{"formula": "GaAgMgSe2S", "sg": "P1", "xc": "PET-OMat-S (machine-learned potential)", "volume of the conventional unit cell (12 atoms) [Å³]": 299.5}
{"formula": "SnSe2 (stannic selenide)", "sg": "P63/mmc", "xc": "PBE+D3(BJ)", "unit-cell volume (Z = 2) [Å³]": 146.6, "volume per atom [Å³]": 24.44}
{"formula": "CdHg2Se3", "sg": "Cc", "xc": "r²SCAN", "volume of the conventional unit cell [Å³]": 706.4, "number of formula units Z": 4}
{"formula": "Pd17Tl7", "sg": "P4/mmm", "xc": "r²SCAN", "cell volume [Å³]": 405.8, "number of atoms in the cell": 24}
{"formula": "FeO (iron monoxide)", "sg": "I4/mmm", "xc": "r2SCAN+U", "volume of the conventional unit cell (Z = 2) [Å³]": 41.52}
{"formula": "Pd2YLi2", "sg": "P4/mmm", "xc": "r²SCAN", "unit-cell volume (5 atoms) [Å³]": 88.50}
{"formula": "MnVZr", "sg": "Imma", "xc": "SevenNet-0 (machine-learned potential)", "unit cell volume (12 atoms) [Å³]": 185.6}
{"formula": "Au2TaZr2", "sg": "I4/mmm", "xc": "r²SCAN", "unit cell volume [Å³]": 194.5, "number of formula units Z": 2}
{"formula": "AsSbSeTe2", "sg": "Imm2", "xc": "PET-MAD-S 1.6 (machine-learned potential)", "unit cell volume [Å³]": 564.6, "number of formula units Z": 4}
{"formula": "Hg3Tl2S4", "sg": "C2/c", "xc": "revTPSS", "unit cell volume (Z = 4) [Å³]": 928.4}
{"formula": "Co5PdCu2O2", "sg": "I4/mmm", "xc": "r²SCAN", "cell volume V (Z = 2) [Å³]": 233.4}
{"formula": "GaCu2", "sg": "P-62m", "xc": "r²SCAN", "volume of the unit cell (9 atoms) [Å³]": 113.0}
{"formula": "rock-salt ZnS", "sg": "Fm-3m", "xc": "LDA", "conventional cell volume (Z = 4) [Å³]": 122.0}
{"formula": "Sn3SiGe", "sg": "R3m", "xc": "optB88-vdW", "unit cell volume (hexagonal axes) [Å³]": 916.5, "number of formula units Z": 6}
{"formula": "Sc3YP4", "sg": "R-3m", "xc": "PET-OMAD-S (machine-learned potential)", "volume of the unit cell (hexagonal axes) [Å³]": 457.1, "number of formula units Z": 3}
{"formula": "Ca6N2PAs", "sg": "P4/mmm", "xc": "GGA-PBEsol", "unit cell volume (10 atoms) [Å³]": 206.3}